Calculated properties

MoAlGe in P3212, substrate: Cu(111)
functional: DFT (r2SCAN)
in-plane strain for the best simple epitaxial match to the copper (111) substrate: 5.0 %
epitaxial strain on copper (111) at the optimal symmetry-conserving lattice match: 5.0 %
in-plane strain for the best simple symmetry-conserving match to the copper (111) substrate: 5.0 %
smallest commensurate supercell area on Cu(111) with at most 2% strain: 138 Å²